First-principles data

Task: estimate the DFT-r2SCAN result for triclinic AgS$_2$O$_7$ (space group P-1, No. 2).
Answer: net spin moment 0.00 Bohr magnetons per atom

Q: What does OFR2 give for orthorhombic Co$_5$Ni$_3$Pd$_2$ (space group Amm2, No. 38)?
A: The net spin moment is 1.15 Bohr magnetons per atom.

Task: estimate the r2SCAN+rVV10 result for monoclinic NO$_2$ (space group P2$_1$, No. 4).
Answer: net spin moment 0.00 Bohr magnetons per atom

Q: What does r2SCAN+rVV10 give for orthorhombic CsAlOTe (space group Cmcm, No. 63)?
A: The net spin moment is 0.00 Bohr magnetons per atom.

Task: estimate the DFT-HSE06 result for monoclinic UCu$_2$P$_2$O$_{10}$ (space group C2/m, No. 12) (+2% biaxial strain in the (010) plane).
Answer: net spin moment 0.00 Bohr magnetons per atom

Task: estimate the DFT-r2SCAN result for triclinic Ge$_3$WN$_6$ (space group P1, No. 1).
Answer: net spin moment 0.00 Bohr magnetons per atom

Q: What does r2SCAN+SOC give for tetragonal NbFePt$_2$ (space group P4/mmm, No. 123)?
A: The net spin moment is 0.38 Bohr magnetons per atom.

Task: estimate the r2SCANh result for Fe2Ge3 (space group P-4c2).
Answer: net spin moment 0.00 Bohr magnetons per atom